| Crystal | Space group | System | Theory | Remark | Result | measured |
|---|---|---|---|---|---|---|
| KMgIrCl6 | P-31c | at 300 K | r²SCAN+rVV10 | - | heat-carrier mean free path (median) 13 nm; median heat-carrier speed 1.9 km/s; τ<sub>median</sub> of heat-conducting phonons 6.3 ps | - |
| CaNi<sub>2</sub>O<sub>3</sub>(O<sub>2</sub>) | #59 | - | r²SCAN+U | - | calculated energy gap 0.4 eV | - |
| SrSiTeO<sub>6</sub> | #149 | absolute temperature 600 K | r²SCAN | - | heat-carrier mean free path (median) 15 nm; median heat-carrier speed 3.4 km/s; τ<sub>median</sub> of heat-conducting phonons 5.0 ps | - |
| SrGeSSe | #123 | - | r²SCAN | - | lowest zone-center optical phonon frequency (negative if imaginary) -204.4 cm^-1 | - |
| Zr2Zn3Sn | Fmmm | - | r²SCAN | - | mean imaginary part of the interband dielectric function from 800 to 2500 nm 25 | - |
| film of B3 AlSb(110) on cubic SrTiO<sub>3</sub>(110), fit 2 | - | - | r²SCAN+rVV10 | - | interfacial work of separation 1.07 J m⁻²; shortest interatomic distance across the interface 1.74 angstrom; interface dipole (ID) 0.378 eV | - |
| Li<sub>2</sub>VF<sub>4</sub> | #74 | - | r²SCAN+U | - | total magnetic moment per atom 0.0 μB/atom | - |
| Nd<sub>4</sub>N<sub>2</sub>Se<sub>3</sub> | #15 | absolute temperature 300 K | r²SCAN | - | lattice thermal conductivity (κ<sub>l</sub>) along [100] 1.9 W/(m·K); phonon thermal conductivity along b 2.0 W/(m·K); lattice thermal conductivity along the c axis 2.1 W/(m·K) | - |
| Sr4LaO(BO3)3 | Cm | - | r²SCAN | - | shear modulus G 32.6 GPa; Young's modulus (Y) 87.4 GPa; Poisson's ratio 0.34; density ρ 4.31 g/cm³; hydrostatic bulk modulus 91.4 GPa; A^U 0.40 | - |
| NiP (nickel monophosphide) | #61 | - | r²SCAN | - | calculated energy gap 0.0 eV | - |
| Ca<sub>8</sub>Pd<sub>3</sub>Pt<sub>2</sub> | #65 | - | r²SCAN | - | volume-normalised absorption cross-section of a small spherical particle in water over 400–700 nm 39 μm²/μm³; volume-normalised absorption cross-section of a small spherical particle in water over 700–1350 nm 4.9 μm²/μm³ | - |
| Ag<sub>5</sub>Pb | #155 | - | SevenNet-0 (machine-learned potential) | - | formation enthalpy 0.0 eV per atom | - |
| TaSe<sub>2</sub> (tantalum diselenide) | #6 | - | r²SCAN+rVV10 | - | in-plane m<sub>e</sub>* 1.1 m_0; density-of-states mass of conduction electrons 3.4 m_0; N<sub>c</sub> at 300 K 1.6e+20 cm^-3; spacing of the two lowest conduction bands in the spin channel of the CBM 0.13 eV; effective mass of a hole (m*<sub>h</sub>) 1.3 m_0; effective mass of holes within the layers 0.96 m_0 | - |
| MgHg<sub>2</sub>S<sub>3</sub> | #44 | - | AMSET without the carriers' screening of phonons (r²SCAN's bands fitted to HSE06's, with spin-orbit coupling) | - | electron mobility at 600 K (AMSET) 61 cm2/V·s; peak n-type thermoelectric power factor S²σ at 600 K from AMSET 2.7 μW/(cm K²); n-type Seebeck coefficient S (10¹⁹ cm⁻³, 600 K, AMSET) -173 μV K⁻¹; maximum figure of merit zT under electron doping at 600 K using an assumed lattice thermal conductivity 0.14; second-best-axis μ<sub>n</sub> at 600 K computed with AMSET 58 cm2/V·s; Fröhlich scattering rate for electrons in the pristine material at 600 K 154.4 per ps | - |
| LaTi<sub>2</sub>Ga<sub>4</sub> | #139 | - | r²SCAN | - | D(E) averaged from about 0.2 eV below to about 0.2 eV above E<sub>F</sub> 0.769 states/eV per atom | - |
| La<sub>4</sub>AsS<sub>3</sub> | #166 | - | r²SCAN | - | formation enthalpy -2.3 eV per atom | - |
| LaPt3Ga4 | P4/mmm | (100) surface, ending in half a plane of Pt2Ga2 over LaPtGa2 | r²SCAN | - | Δz of surface Pt (positive away from the slab center) -0.53 angstrom; Δz of surface Ga (positive away from the slab center) -0.18 angstrom | - |
| RbCaTaS<sub>4</sub> | #11 | - | HSE | - | calculated energy gap 3.4 eV | - |
| Ag<sub>2</sub>CdSiTe<sub>4</sub> | #121 | - | SevenNet-l3i5 (machine-learned potential) | without LO-TO splitting | highest phonon wavenumber at q = 0 (without LO–TO splitting) 321 cm^-1 | - |
| SiTeS | #46 | - | rVV10 | - | atomic volume 30 Å3/atom | - |
| Bi<sub>2</sub>GeO<sub>5</sub> | #36 | biaxially strained by -2% in the (100) plane | HSE | - | calculated smallest direct gap 4.063 eV | Bi2GeO5 (orthorhombic, Cmc21): optical gap = 3.35 eV (powder, nanostructure, from absorption edge near 370 nm, nanosheet microflowers, UV-vis diffuse reflectance) |
| TiNb2In2 | R-3m | - | r²SCAN | - | spin wave (SW) bandwidth W<sub>SW</sub> 182 meV | - |
| Ni<sub>2</sub>Ga<sub>2</sub>Al | #164 | - | rSCAN | doubtful: it includes the strain energy of another functional's geometry | formation enthalpy -0.5 eV per atom | - |
| InAl<sub>4</sub>Sb<sub>5</sub> | #44 | interstitial antimony, growth conditions most conducive to defect formation | r²SCAN+rVV10 with HSE06 band edges | further charges may be stable | formation energy ΔE<sub>f</sub> with the Fermi level at the center of the bandgap 3.10 eV | - |